* orthorhombic Zr₂TiO₆ (Pbcn): a fit to the RPA's screening (on r²SCAN's bands) inverse screening length μ 1.47 Å⁻¹
* orthorhombic ZnSnAsP (I2₁2₁2₁): a fit to the RPA's screening (on r²SCAN's bands) inverse screening length μ 1.20 Å⁻¹